Calculated properties

According to r2SCAN meta-GGA, Sr2ZnCuO4 [Amm2] has a volume of the conventional unit cell of 217.7 Å³ and a number of atoms in the cell of 16.
At the rev-vdW-DF2 level, HfGeTe₄ [Pm] shows a volume of the conventional unit cell of 1130 Å³ and a number of formula units Z of 6.
According to GFN1-xTB (tight binding), In₂PAs [P3m1] has a volume of the conventional unit cell of 109.0 Å³ and a number of formula units Z of 1.
According to r2SCAN meta-GGA, Lu3InS6 [R3] has a volume of the conventional unit cell (hexagonal axes) of 701.4 Å³ and a number of atoms in the cell of 30.
At the r2SCAN meta-GGA level, CoGaV₃Se₈ [R3m] shows a volume of the conventional unit cell (hexagonal axes, Z = 3) of 805.0 Å³.
At the PET-OMAD-S (machine-learned potential) level, CaMg₇ [P6̄m2] shows a volume of the conventional unit cell (8 atoms) of 195.4 Å³.
At the r2SCAN+U level, TiNbO₄ [P2₁] shows a volume of the conventional unit cell (12 atoms) of 126.0 Å³ and a volume per atom of 10.50 Å³.
According to LAK, GdRh₂ [Fd3̄m] has a volume of the conventional unit cell (24 atoms) of 449.8 Å³ and a volume per atom of 18.74 Å³.
According to r2SCAN meta-GGA, zinc metagermanate ilmenite has a volume of the conventional unit cell (hexagonal axes, 30 atoms) of 295.8 Å³.
At the r2SCAN+U level, BaCu₄O₄ [P4/nbm] shows a volume of the conventional unit cell (Z = 2) of 264.1 Å³.
According to r2SCAN+rVV10, NaPaKr₂Cl₆ [Fm3̄m] has a volume of the conventional unit cell (40 atoms) of 1230 Å³.
According to DFT (PBEsol), La₃SeO₃ [R3̄] has a volume of the conventional unit cell (hexagonal axes) of 891.8 Å³ and a number of formula units Z of 6.